First-principles data

We ran HSE06 on the (101) surface plane of tetragonal BPt2Rh4Sc2 (I4/mmm) (4.6 Å thick) and found that its N(E) within ~0.2 eV of EF is 0.694 states/eV per atom.